Ti6VBi (Amm2, No. 38) was studied in r2SCAN meta-GGA, where its average net Bader charge per Ti atom equals 0.41 e, its average net Bader charge per V atom equals -0.85 e and its average net Bader charge per Bi atom equals -1.60 e.
V2Si5C7 (R3m, No. 160) was studied in PET-OMat-S (machine-learned potential) (remark: without LO-TO splitting), where its top zone-centre optical mode equals 850 cm⁻¹.
amorphous Zn69Hf26Si5 oxide was studied in r2SCAN+rVV10 (remark: a learned potential made the glass), where its density ρ equals 6.621 g/cm^3, its E-modulus equals 96.419 GPa, its average cation CN equals 4.670, its avg. bond length equals 2.008 Å and its per-atom formation energy equals -2.348 eV per atom.
C5H6O2 (P21/c, No. 14) (P = 3 GPa) was studied in HSE06+D3(BJ) (remark: without LO-TO splitting), where its top zone-centre optical mode equals 3270 cm⁻¹.
Mobile holes (h⁺) in MgZnTe2 (P3m1, No. 156) was studied in HSE06 with spin–orbit coupling, where its thermoelectric power at 600 K and a carrier density of 1e+18 cm⁻³ equals 568 uV/K, its thermoelectric power at 600 K and a carrier density of 1e+19 cm⁻³ equals 374 uV/K, its thermoelectric power at 600 K and a carrier density of 1e+20 cm⁻³ equals 200 uV/K and its thermoelectric power at 600 K and a carrier density of 1e+21 cm⁻³ equals 64 uV/K.
Within r2SCAN meta-GGA, Sc2TaRu3 (Cmmm, No. 65) is found to have a ρλ along the worst axis of 15.6 ×10⁻¹⁶ Ω m².
Within r2SCAN meta-GGA, AgGa2Al2 (R-3m) is found to have an unscreened plasma frequency of 9.20 eV, a Fermi velocity vF (rms) of 12.8 ×10⁵ m/s, a product of resistivity and mean free path of 7.93 ×10⁻¹⁶ Ω m², a ħω_p,min of 8.88 eV, an ωp,max of 9.35 eV and a resistivity scaling figure of merit ρλ for the best axis of 7.65 ×10⁻¹⁶ Ω m².
Within r2SCAN meta-GGA, Cs2Mg2W3O12 (P213, No. 198) is found to have a bulk modulus B0 of 44 GPa.
Within r2SCAN with spin–orbit coupling, C18H17F3N2 (P-1, No. 2) is found to have a magnitude of the valence-band spin splitting of 0.00 meV, a valence-band spin-splitting coefficient α of 0.00 eV Å, a conduction-band spin splitting Δc of 0.00 meV and a conduction-band spin-splitting coefficient α of 0.00 eV Å.
Within r2SCAN+rVV10, NaTlB2Br8 (R-3, No. 148) is found to have an electron eff. mass (ab plane) of 1.2 m0 and an electron effective mass along [001] of 4.0 m0.
NaCdAs(001) (Pbca, No. 61) was studied in r2SCAN meta-GGA, where its surface energy per unit area equals 0.4 J/m^2.
CaCu(SeO3)2 (C2/c, No. 15) was studied in r2SCAN shifted to the HSE06 gap, where its long-wavelength refractive index equals 1.84, its high-frequency dielectric constant equals 3.39, its 589 nm refractive index equals 1.88, its long-wavelength Δn equals 0.193, its refractive-index anisotropy at 589 nm equals 0.217 and its reciprocal dispersive power equals 34.
amorphous In51Si29Zn15Ga5 oxide was studied in r2SCAN meta-GGA (remark: a learned potential made the glass), where its dielectric constant κ (static) equals 10.764.
KCd2AlSe4 (I-4, No. 82) (P = 2 GPa) was studied in DFT (PBEsol) (remark: without LO-TO splitting), where its top zone-centre optical mode equals 349 cm⁻¹.
Within r2SCAN meta-GGA, Y5Zr3N8 (R-3m, No. 166) is found to have a bulk modulus B0 of 204 GPa.
Within r2SCAN meta-GGA, melilite-type Nd2Be2SiO7 is found to have an elastic shear modulus of 90.0 GPa, an E-modulus of 229 GPa, a Poisson's ratio of 0.27, a density ρ of 5.45 g/cm^3, a B of 166 GPa and a universal anisotropy of 0.03.
Y3Ir3Sn (Cmcm, No. 63) was studied in DFT (PBEsol), where its near-Fermi-level density of states (DOS, window half-width ≈ 0.4 eV) equals 0.677 states/eV per atom, its isotropic shear modulus μ (Hill approximation) equals 35.16 GPa, its Young's modulus (Voigt–Reuss–Hill average) equals 96.37 GPa, its ν_VRH equals 0.371, its longitudinal wave speed cL in a polycrystal equals 3.973 km s⁻¹ and its transverse wave speed cT in a polycrystalline solid equals 1.802 km s⁻¹.
Within r2SCAN with HSE06 band edges, an O atom occupying a P lattice site (O_P) in Mg2ZnP2 (P3m1, No. 156) (1c site (2/3, 1/3, 0.13), most favorable growth conditions for the defect) is found to have a defect formation energy at mid-gap of 1.16 eV.
Y2Cu2O2SeS (P4mm) was studied in r2SCAN meta-GGA, where its 298 K rms displacement ⟨u_c²⟩^(1/2) of yttrium atoms equals 0.080 Å, its root-mean-square displacement of yttrium perpendicular to the c axis at 298 K equals 0.073 Å, its 298 K rms displacement ⟨u_c²⟩^(1/2) of copper atoms equals 0.145 Å, its root-mean-square displacement of copper perpendicular to the c axis at 298 K equals 0.140 Å, its 298 K rms displacement ⟨u_c²⟩^(1/2) of oxygen atoms equals 0.091 Å and its root-mean-square displacement of oxygen perpendicular to the c axis at 298 K equals 0.072 Å.
A Mn atom occupying a Ga lattice site paired with a Sc atom occupying a Ga lattice site (Mn_Ga–Sc_Ga) in GaN was studied in r2SCAN meta-GGA, where its pairing energy (energy cost of separating the pair) for (Mn_Ga-Sc_Ga)²⁺ formed from Mn_Ga²⁺ + Sc_Ga⁰ equals 0.14 eV, its pairing energy (energy cost of separating the pair) for (Mn_Ga-Sc_Ga)⁺ formed from Mn_Ga⁺ + Sc_Ga⁰ equals 0.13 eV, its pairing energy (energy cost of separating the pair) for (Mn_Ga-Sc_Ga)⁰ formed from Mn_Ga⁰ + Sc_Ga⁰ equals 0.13 eV and its pairing energy (energy cost of separating the pair) for (Mn_Ga-Sc_Ga)⁻ formed from Mn_Ga⁻ + Sc_Ga⁰ equals 0.08 eV.
Within r2SCAN meta-GGA, MgCuZn (Imma) is found to have an interband contribution to ε2 at 0.5 eV of 43, an interband contribution to ε2 at 0.75 eV of 49, an interband contribution to ε2 at 1 eV of 56, an interband contribution to ε2 at 1.25 eV of 54, an interband contribution to ε2 at 1.5 eV of 31 and an interband contribution to ε2 at 2 eV of 17.
Within r2SCAN meta-GGA, ThRhP (P63/mmc, No. 194) is found to have a formation energy from the elements of -1.4 eV per atom.
MnZrTe4 (P2/m, No. 10) was studied in r2SCAN+rVV10, where its ρλ along the worst axis equals 46.4 ×10⁻¹⁶ Ω m² and its degree of transport spin polarisation equals 44 %.
Within r2SCAN meta-GGA, Cd4S3Se (P3m1, No. 156) is found to have a lowest zone-center optical phonon frequency (negative if imaginary) of 29.56 cm⁻¹, a κl,avg (300 K) of 7.777 W m-1 K-1, a κ_lat ⊥ c at 300 K of 8.323 W m-1 K-1, a lattice thermal conductivity κL along c at 300 K of 6.686 W m-1 K-1 and an average lattice thermal conductivity of the isotopically pure crystal at 300 K of 8.028 W m-1 K-1.
Within r2SCAN+rVV10, Sc2PTe2 (R-3m) is found to have an average interband ε₂ between 800 and 2500 nm of 17.
Within r2SCAN meta-GGA, K2BaNpO5 (Immm) (remark: has imaginary modes) is found to have a most imaginary phonon frequency of -113 cm⁻¹, an upper limit of the phonon spectrum of 773 cm⁻¹ and a highest zone-centre LO frequency of 685 cm⁻¹.
Ca3(BO3)As (P63/mmc, No. 194) was studied in r2SCAN meta-GGA, where its % change in a per 1% change in cell volume equals 0.25 and its percentage lattice strain Δc/c at 1% volume dilatation equals 0.50.
Within r2SCAN meta-GGA, Gd2IrPb (P4/mmm, No. 123) is found to have a magnitude of ms(Gd) with SOC of 7.13 μ_B and a magnitude of ms(Ir) with SOC of 0.37 μ_B.
CuAlSTe (Cc) (+2% biaxial strain in the (001) plane) was studied in r2SCAN meta-GGA, where its lowest zone-center optical phonon frequency (negative if imaginary) equals 70.91 cm⁻¹, its average high-frequency dielectric constant equals 7.463 and its static refractive index n(0) averaged over directions equals 2.732.
Cs4AuI2Cl (P2/m, No. 10) was studied in r2SCAN+rVV10, where its electron effective mass equals 0.70 m0.
IrV2Se6 (P-1, No. 2) was studied in r2SCAN+rVV10, where its DOS(EF) (with SOC) equals 0.26 per eV per atom.
Within r2SCAN with spin–orbit coupling, Ni5RhSe8 (F-43m, No. 216) is found to have a Rh orbital moment for magnetization along the a axis of 0.020 μ_B.